r²SCAN with HSE06 band edges gives Pm(Y) in Y₂SrS₄ (Pnma) (4c site (0.07, 0.25, 0.39), most favorable growth conditions for this defect) a defect formation energy at the valence band maximum (q = +2) of 0.39 eV and a defect formation energy at the valence band maximum (q = 0) of 0.03 eV.

r²SCAN with HSE06 band edges predicts that Cu(Hf) in Hf₂CuLaN₄ (Cmcm) (at the chemical potentials of the host's decomposition phases) has a defect formation energy at the valence band maximum (q = -2) of 3.89 eV and a defect formation energy at the valence band maximum (q = -3) of 4.75 eV.

r²SCAN with HSE06 band edges predicts that Al(Zn) in AlZnLa₃S₇ (P6₃) (in the growth regime where the defect forms most readily) has a defect formation energy at the valence band maximum (q = +1) of -1.41 eV, a defect formation energy at the valence band maximum (q = 0) of 0.84 eV and a defect formation energy at the valence band maximum (q = -1) of 3.45 eV.

r²SCAN+rVV10 with HSE06 band edges predicts that v(Se) in chalcopyrite InAgSe₂ (in the growth regime where the defect forms most readily) has a defect formation energy at the valence band maximum (q = +2) of 1.22 eV, a defect formation energy at the valence band maximum (q = 0) of 1.55 eV, a defect formation energy at the valence band maximum (q = -1) of 2.60 eV and a defect formation energy at the valence band maximum (q = -2) of 4.05 eV.

r²SCAN with HSE06 band edges gives v(Cu) in Cu₂AgSbS₄ (I-42m) (in the growth regime where the defect forms most readily) a defect formation energy at the valence band maximum (q = 0) of 0.67 eV and a defect formation energy at the valence band maximum (q = -1) of 0.69 eV.

r²SCAN with HSE06 band edges predicts that Sᵢ in Cu₃PSe₂S₂ (Pmn2₁) (in the growth regime where the defect forms most readily) (remark: further charges may be stable) has a defect formation energy at the valence band maximum (q = 0) of 1.91 eV and a defect formation energy at the valence band maximum (q = -2) of 5.80 eV.

r²SCAN with HSE06 band edges gives Ba vacancy in Ba3SrZn2W2O12 (R3m) (site 3a at 0 0 0.25, in the growth that favours it most) a defect formation energy at the valence band maximum (q = +4) of 1.74 eV, a defect formation energy at the valence band maximum (q = +2) of 1.87 eV, a defect formation energy at the valence band maximum (q = +1) of 3.30 eV, a defect formation energy at the valence band maximum (q = 0) of 4.36 eV and a defect formation energy at the valence band maximum (q = -2) of 6.04 eV.

r²SCAN with HSE06 band edges gives interstitial Zn in inverse spinel Zn2SnO4 (Imma) (in the growth that favours it most) (remark: further charges may be stable) a defect formation energy at the valence band maximum (q = +2) of -2.87 eV and a defect formation energy at the valence band maximum (q = 0) of 2.63 eV.

r²SCAN+rVV10 with HSE06 band edges predicts that Se(W) in MoWSe₄ (Cmm2) (in the growth regime where the defect forms most readily) (remark: further charges may be stable) has a defect formation energy at the valence band maximum (q = +2) of 3.07 eV, a defect formation energy at the valence band maximum (q = +1) of 2.63 eV, a defect formation energy at the valence band maximum (q = 0) of 2.63 eV, a defect formation energy at the valence band maximum (q = -1) of 3.35 eV, a defect formation energy at the valence band maximum (q = -2) of 4.63 eV and a defect formation energy at the valence band maximum (q = -3) of 6.45 eV.

r²SCAN+rVV10 with HSE06 band edges predicts that Si on Al's site in InAl3Sb4 (P-43m) (in the growth that favours it most) (remark: further charges may be stable) has a defect formation energy at the valence band maximum (q = +1) of 0.14 eV, a defect formation energy at the valence band maximum (q = -1) of 2.98 eV and a defect formation energy at the valence band maximum (q = -2) of 5.09 eV.

r²SCAN+rVV10 with HSE06 band edges gives O(As) in orthorhombic SiAs₂ (4g position, fractional coordinates 0.17, 0.29, 0, growth environment where the defect forms most readily) a defect formation energy at the valence band maximum (q = +1) of 2.21 eV, a defect formation energy at the valence band maximum (q = 0) of 2.56 eV and a defect formation energy at the valence band maximum (q = -1) of 3.52 eV.

r²SCAN with HSE06 band edges predicts that La on Sr's site in SrBiO2Br (Cmcm) (in the growth that favours it most) (remark: further charges may be stable) has a defect formation energy at the valence band maximum (q = +1) of -2.08 eV, a defect formation energy at the valence band maximum (q = 0) of 1.48 eV and a defect formation energy at the valence band maximum (q = -1) of 5.89 eV.